DFT (r2SCAN) run on Cr3 In2 Se16 Ti3 Tl4 [P1̄, #2] (remark: the magnetic order is undecided) finished: net magnetisation per formula unit = 2.81 μ_B
r2SCANh run on Sr3Bi3O7 [P21/m] finished: magnetic moment = 0.00 μB per formula unit
r2SCAN+U run on copper cobalt aluminum oxide (Cu₄Co₃AlO₈) [P2/m, #10] finished: total magnetic moment = 0.00 μB per formula unit
DFT (r2SCAN) run on potassium thallium uranium oxide (KTlU₂O₆) [Fm3̄m, #225] finished: total spin moment = 0.00 μB/formula unit
DFT (r2SCAN) run on TiMo2Be9 [R-3m] finished: total spin moment = 0.00 μB/formula unit
DFT (r2SCAN) run on scandium titanium nitride (ScTi₃N₄) [Pm3̄m, #221] finished: total moment μ_tot = 0.00 μB per formula unit
DFT (r2SCAN) run on holmium cobalt silicide (HoCoSi) [Pnma, #62] (remark: 4f moments left out) finished: magnetic moment per formula unit = 0.00 μB
DFT (r2SCAN) run on potassium carbide (KC₅) [Pmmm, #47] finished: total spin moment per formula unit = 0.00 μB